formula & space group & system & theory & remark & result \\
\hline
Y₂BiO₂(101) (I4/mmm) on a magnesium telluride (101̄0) (P6₃mc) substrate & - & - & r²SCAN+rVV10 & this method failed a lab check: work of separation & work of interfacial separation 0.83 J/m^2 \\
tetragonal Mg4 Sn3 Sr1 & #123 & - & r2SCAN & - & unscreened plasma frequency 1.41 eV; r.m.s. Fermi speed 4.31 ×10⁵ m/s; bulk resistivity × electron mean free path 111 ×10⁻¹⁶ Ω m²; minimum plasma frequency 1.36 eV; maximum plasma frequency 1.44 eV; product of bulk resistivity and mean free path (ρ0λ) along the optimal axis 107 ×10⁻¹⁶ Ω m² \\
monoclinic K₂Mn₂C₁₂O₁₂·2H₂O & #14 & - & r²SCAN+rVV10 & - & formation energy from the elements -1.14 eV atom⁻¹ \\
cubic Al2 N1 Y6 & #225 & neutral vacancy on the aluminum sublattice, 36-atom supercell & r²SCAN+D3(BJ) & - & density of states within about 0.4 eV of the Fermi energy 0.817 states/eV per atom \\